[r2SCAN] TiIrPtAl [I-4m2]: shear modulus = 104 GPa, Young modulus = 273 GPa, Poisson ratio = 0.31, theoretical density = 13.2 g/cc, incompressibility K = 234 GPa, universal anisotropy = 0.82
[r2SCAN] RhGa2Al [Cmcm]: average Rh Bader charge = -1.81 e, average Ga Bader charge = 0.11 e, average Al Bader charge = 1.59 e
[r²SCAN+rVV10] Ba5Sb2P [C2/c]: C46 = 1.3 GPa
[DD-RSH-CAM] Zr2Pt2GaBi [I-42d], substitutional N on the Bi site: E(-2/-3) - E_VBM = 0.83 eV, E_CBM - E(-2/-3) = 0.23 eV, E(-3/-4) - E_VBM = 1.05 eV, E_CBM - E(-3/-4) = 0.01 eV
[r²SCAN+rVV10 with HSE06 band edges] Sr2ZnSbP [P21/m], Mn on Zn's site: number of singly occupied orbitals in the 0 charge state = 5, number of singly occupied orbitals in the -1 charge state = 4
[r2SCAN] La6PdZn2 [P-62m]: net spin moment = 0.01 μB per atom
[PBEsol] AlB2-type CrB2 [P6/mmm], +1.5% biaxial strain in the (11-20) plane: softest optical mode frequency at q = 0 (negative if unstable) = 399.1 cm-1
[r²SCAN+rVV10] Ge2TeS2 [Cc], temp. 600 K: κ_L along a in a single 100 nm grain = 0.37 W/mK, intragranular κ_lat along the b axis (grain size 100 nm) = 0.46 W/mK, lattice thermal conductivity along the c axis within a single 100 nm grain = 0.34 W/mK
[r2SCAN] Y5Ge2Sb [I4/mcm]: number of interstitial electrons per formula unit = 0.32
[r2SCAN] Sr2Cu4InSn3 [P-4m2]: lightness (L*) = 78, CIE 1976 a* coordinate = 4, colour coordinate b* = 15, C* = 16
[r²SCAN+rVV10] AgGaGeTe4 [I-4]: shear modulus = 18 GPa, Young modulus = 47 GPa
[r2SCAN] Pb3O5 [Cmce]: m_e* along c = 1.0 m_e, m_e*[100] = 1.4 m_e
[r²SCAN+rVV10 and PBEsol] RbGdTe4 [P4/nbm]: ω_LO,max = 169 cm-1
[r²SCAN+rVV10] Sr4PtBO3N [P4/nmm]: compression modulus = 109 GPa
[r2SCAN] Ca4Mg[B4O6(OH)6](CO3)2 [C2/m]: E_g (r2SCAN, no SOC) = 5.48 eV
[r2SCAN] BaCuSi2O6 [I4/mmm]: m_e* (∥ ab) = 44 m_e